Compound, Symmetry, Theory, Result
K2Li3InTe4, P42/nnm, HSEsol, cell volume 600.2 Å³; number of formula units Z 2; volume per atom 30.01 Å³
PtPdSi2, "Pmc2_1, #26", r2SCAN, unit cell volume (Z = 2) 119.6 Å³
LiAlSiO4·H2O, "Pna2_1, #33", r2SCAN+rVV10, volume of the conventional unit cell (40 atoms) 415.6 Å³
Sr2ZrTiO6, "Pmm2, #25", PBE, unit cell volume 135.7 Å³; number of formula units Z 1
Sc2AlGaO6, "R3, #146", PBE, volume of the unit cell (hexagonal axes) 316.7 Å³; number of formula units Z 3; volume per atom 10.56 Å³
ZrMoO5, "P2_1/c, #14", r2SCAN+rVV10, unit cell volume (28 atoms) 359.8 Å³; volume per atom 12.85 Å³
VPt7, "I4/mmm, #139", PBEsol, cell volume (Z = 2) 235.5 Å³; volume per atom 14.72 Å³
MnFe3PtNi3, "Imm2, #44", PBEsol, unit cell volume 184.5 Å³; number of atoms in the cell 16